Calculated properties

orthorhombic Ni<sub>2</sub>NbO<sub>5</sub> (space group Pbcn, No. 60) / HSE06 (remark: the magnetic order is undecided) / maximum on-site magnetic moment: 1.69 μ_B / μ_0M_s: 0.00 T / E(lowest non-FM order) − E(FM): -48 meV per magnetic atom
Nd(IO3)3 (space group P21/c), N on O's site, site 4e at 0.36 0.09 0.95, in equilibrium with the phases into which the crystal would decompose / r²SCAN with HSE06 band edges (remark: further charges may be stable) / midgap formation energy: 4.89 eV
tetragonal BaMgAsF (space group P4/nmm, No. 129), O<sub>As</sub> / r²SCAN with HSE06 band edges / no-phonon line energy for hole trapping by the defect in charge state 0: 2.02 eV / Franck–Condon relaxation energy on hole trapping by the 0 charge state: 0.56 eV / avg. phonon energy (h⁺ capture at q = 0): 33 meV / lower bound on the HR factor for hole capture at charge 0: 17.0 / classical activation energy for non-radiative capture of a hole by the defect with charge 0: 0.96 eV / peak emission energy E<sub>em</sub> for hole capture at charge 0 (if radiative): 1.46 eV
orthorhombic LiCu<sub>2</sub>O<sub>3</sub> (space group Pmmn, No. 59) / r2SCAN / Cu-3d N(E<sub>F</sub>) per eV per Cu atom: 0.42 / O-2p N(E<sub>F</sub>) per eV per O atom: 0.25
SbAs2P (space group Pm), at 300 K / r²SCAN+rVV10 / median v<sub>g</sub> (heat carriers, highest-κ direction): 1.7 km s⁻¹ / median τ<sub>ph</sub> (heat carriers, highest-κ direction): 14 ps
CaPdF6 (space group P-31c) / r2SCAN / ΔE<sub>hull</sub>: 0.0 meV atom⁻¹ / cohesive energy: 3.96 eV atom⁻¹ / D<sub>calc</sub>: 3.84 g/cm^3; vs lab value: CaPdF6 (LiSbF6 type, R-3): density 3.8 g/cm³ (direct density measurement)
tetragonal Ti<sub>4</sub>N<sub>5</sub> (space group I4/m, No. 87) / r2SCAN / lowest zone-center optical phonon frequency (negative if imaginary): 88.94 cm-1
YMo2Ge2C (space group P4/mmm) / r2SCAN / Y-4d N(E<sub>F</sub>) per eV per Y atom: 0.36 / Mo-4d N(E<sub>F</sub>) per eV per Mo atom: 0.92 / Ge-4s N(E<sub>F</sub>) per eV per Ge atom: 0.024 / Ge-4p N(E<sub>F</sub>) per eV per Ge atom: 0.20 / C-2p N(E<sub>F</sub>) per eV per C atom: 0.21